Computed values

compound & space group & system & lab value & functional & remark & result \\
\hline
MoIrSi & No. 62 & - & - & r2SCAN meta-GGA & - & Ir–Si nearest-neighbor distance 2.35 angstrom; Mo–Si nearest-neighbor distance 2.53 angstrom \\
Mg₆NiBi₂ & No. 189 & - & - & r2SCAN meta-GGA & - & EFG Vzz (Ni) 2.55 ×10²¹ V/m²; EFG asymmetry parameter η at the Ni site 0.00; magnitude of CQ(Ni) 9.99 MHz; highest nuclear quadrupole resonance frequency of nickel 5.00 MHz; EFG Vzz (Bi) 40.0 ×10²¹ V/m²; EFG asymmetry parameter η at the Bi site 0.00 \\
D019 Fe₃Ge & - & - & saturation moment per atom = 1.43 μB (Ni3Sn type) & MS-PBEl & - & total magnetic moment per atom 1.65 μ_B/atom \\
Zr₃TeBr₇ & No. 156 & - & - & r2SCAN+rVV10 & - & total magnetic moment per atom 0.00 μ_B/atom \\
Th₅Ir₂H₈O₆ & No. 139 & - & - & r2SCAN+rVV10 & - & E_f -2.10 eV per atom \\
Cs3LiTh2S6 & C2/m & - & - & r2SCAN+rVV10 & - & E_hull 27 meV atom⁻¹; crystal binding energy relative to isolated atoms 4.86 eV per atom; calculated density 4.84 g cm⁻³; formation enthalpy with spin-orbit coupling -1.931 eV per atom \\
Sc₃HfZn₂ & No. 123 & - & - & r2SCAN meta-GGA & - & magnitude of CQ(Zn) 2.74 MHz; highest nuclear quadrupole resonance frequency of zinc 0.823 MHz \\
wurtzite AlN & No. 186 & carbon–oxygen complex (CN–ON) & - & HSE06 hybrid DFT & shallow levels aren't counted & highest stable q 2 e; lowest stable net charge -2 e \\
Y3SbO7 & Cmcm & - & - & r2SCAN meta-GGA & - & static relative permittivity 24.5 \\
FeCo₂Ga₄ & No. 123 & - & - & r2SCAN meta-GGA & not an altermagnet & transport spin polarization for the optimal current direction 0.00 %; max. AM spin splitting 0.00 eV; average altermagnetic (AM) splitting of opposite-spin bands 0.000 eV \\
Rh₂GeAs & No. 31 & - & - & r2SCAN meta-GGA & - & bare plasma frequency ωpl 3.61 eV; rms electron group velocity at EF 6.97 ×10⁵ m/s; λ × ρ0 26.8 ×10⁻¹⁶ Ω m²; ħω_p,min 2.45 eV; maximum plasma frequency 4.84 eV; electrical resistivity times electron mean free path (ρ·λ) for transport along the best axis 14.9 ×10⁻¹⁶ Ω m² \\
Zn₂CrSe₄ & No. 111 & - & - & rev-vdW-DF2 & - & electronic density of states near the Fermi level (within about 0.2 eV) 0.345 states/eV per atom; spin polarization P close to the Fermi level 100 %; maximum atom-resolved spin moment 2.042 Bohr magnetons \\
Mg₂ScO₂(BO₃) & No. 55 & p-type transport & - & r2SCAN with spin–orbit coupling & - & Seebeck coefficient at 300 K and a carrier concentration of 1e+18 cm⁻³ 689 μV/K; Seebeck coefficient at 300 K and a carrier concentration of 1e+19 cm⁻³ 491 μV/K; Seebeck coefficient at 300 K and a carrier concentration of 1e+20 cm⁻³ 295 μV/K; Seebeck coefficient at 300 K and a carrier concentration of 1e+21 cm⁻³ 111 μV/K \\
BaCaSr₄In₂O₂ & No. 139 & +1.12% shear deformation between [001] and [100] & - & r2SCAN meta-GGA & - & lowest optical phonon frequency at Γ (imaginary shown as negative) 21.63 cm^-1 \\
LaBiO₃ & No. 148 & CB electrons & - & r2SCAN with spin–orbit coupling & - & Seebeck coefficient at 900 K and a carrier concentration of 1e+18 cm⁻³ -706 μV/K; Seebeck coefficient at 900 K and a carrier concentration of 1e+19 cm⁻³ -508 μV/K; Seebeck coefficient at 900 K and a carrier concentration of 1e+20 cm⁻³ -315 μV/K; Seebeck coefficient at 900 K and a carrier concentration of 1e+21 cm⁻³ -152 μV/K \\
PtAl & No. 129 & - & - & DFT (PBEsol) & - & mean atomic volume 14.6 A^3/atom \\
Y₃SbSe₆ & No. 36 & - & - & r2SCAN+rVV10 & - & EFG Vzz (Sb) -3.79 ×10²¹ V/m²; EFG asymmetry parameter η at the Sb site 0.54; magnitude of CQ(Sb) 49.8 MHz; highest nuclear quadrupole resonance frequency of antimony 14.2 MHz \\
Sr₆ScGa(BO₃)₆ & No. 148 & p-type transport & - & HSE06 with spin–orbit coupling & The holes are so heavy that they may hop rather than move in bands, which the calculation assumes & Seebeck coefficient at 900 K and a carrier concentration of 1e+18 cm⁻³ 876 μV/K; Seebeck coefficient at 900 K and a carrier concentration of 1e+19 cm⁻³ 677 μV/K; Seebeck coefficient at 900 K and a carrier concentration of 1e+20 cm⁻³ 479 μV/K; Seebeck coefficient at 900 K and a carrier concentration of 1e+21 cm⁻³ 279 μV/K \\
Y₃CuO₆ & No. 2 & native oxygen interstitial (Oᵢ) & - & r2SCAN with HSE06 band edges & further charges may be stable & (0/−1) thermodynamic transition level above the valence band edge 1.76 eV; (0/−1) thermodynamic transition level below the conduction band edge 0.49 eV; (−1/−2) thermodynamic transition level above the valence band edge 2.00 eV; (−1/−2) thermodynamic transition level below the conduction band edge 0.26 eV \\
Nb2C & Pnma & (102) surface & - & r2SCAN meta-GGA & - & specific surface energy 3.14 J/m² \\
Ti₆IrAu & No. 200 & (321)-oriented surface & - & r2SCAN meta-GGA & - & E_vac − EF 3.66 eV \\
CrMn5 & Cmmm & - & - & r2SCAN meta-GGA & - & Mn–Mn nearest-neighbor distance 2.65 angstrom; Cr–Mn nearest-neighbor distance 2.67 angstrom \\
Ir₂Ga & No. 10 & - & - & r2SCAN meta-GGA & - & EFG Vzz (Ga) -4.14 ×10²¹ V/m²; EFG asymmetry parameter η at the Ga site 0.32; magnitude of CQ(Ga) 17.1 MHz; highest nuclear quadrupole resonance frequency of gallium 8.70 MHz \\
CaGaAlS₄ & No. 125 & - & - & r2SCAN meta-GGA & - & lowest optical phonon frequency at Γ (imaginary shown as negative) 84.42 cm^-1; average κL at 300 K 3.158 W/m-K; in-plane (⊥ c) lattice thermal conductivity at 300 K 1.962 W/m-K; κL,c(300 K) 5.550 W/m-K; average κL at 300 K (isotopically pure) 3.184 W/m-K \\
C₂₀H₁₈FeO & No. 4 & - & - & r2SCAN+rVV10 & - & EFG Vzz (Fe) 11.6 ×10²¹ V/m²; EFG asymmetry parameter η at the Fe site 0.05; EFG Vzz (O) -18.9 ×10²¹ V/m²; EFG asymmetry parameter η at the O site 0.92; magnitude of CQ(O) 11.7 MHz; highest nuclear quadrupole resonance frequency of oxygen 3.14 MHz \\
BaIn2As & P4mm & - & - & r2SCAN+rVV10 & - & mean atomic volume 30.1 A^3/atom \\
CsRbSn2O3 & R-3m & +2.4% shear strain between [1-100] and [0001] & - & WC & - & theoretical band gap Eg 1.09 eV \\
Rb₂Nb(IO₃)₆ & No. 148 & - & - & r2SCAN meta-GGA & - & hole effective density of states (Nv) at 300 K 5.6e+20 cm^-3; E(VB) − E(VB−1) in the spin channel of the valence-band maximum 2.87 eV; splitting between the highest spin-up and highest spin-down valence states 2.90 eV \\
CuGeON & Pmc21 & at 300 K & - & r2SCAN meta-GGA & - & κph ∥ a 28 W/m-K; lattice thermal conductivity κl in the b direction 22 W/m-K; κL,c 24 W/m-K \\
Ta(100) on a MgTe₂(100) substrate & - & - & - & r2SCAN+rVV10 & - & smallest cross-interface atomic separation 2.77 angstrom; interface dipole potential -0.81 eV \\
NaBaNbSe₄ & No. 11 & - & - & r2SCAN+rVV10 & - & CBM effective mass 0.99 m0 \\
In₄SnBi₄ & No. 87 & - & - & r2SCAN+rVV10 & - & mean atomic volume 28.7 A^3/atom \\